Simulation summary

crystal & space group & system & theory & remark & result \\
\hline
GaP & - & vacancy–Mg complex (V$_{P}$–Mg$_{Ga}$) & r²SCAN & - & metastable ε(+/2+) − E$_v$ 0.08 eV; metastable ε(0/+) − E$_v$ -0.06 eV \\
InGaZnO$_4$ & #10 & vacancy–Si complex (V$_{In}$–Si$_{Ga}$), an ordered alloy & r²SCAN & Si_Ga–v_In(+1) can rearrange into a lower defect; the host may rearrange around Si_Ga–v_In(+1); Si_Ga–v_In(0) can rearrange into a lower defect; Si_Ga–v_In can rearrange into a lower defect & metastable ε(0/+) − E$_v$ -0.16 eV \\
HfZrO$_4$ & #7 & O self-interstitial, an ordered alloy & r²SCAN & - & metastable ε(0/+) − E$_v$ 0.15 eV; metastable ε(-/0) − E$_v$ 1.87 eV; metastable ε(2-/-) − E$_v$ 1.08 eV \\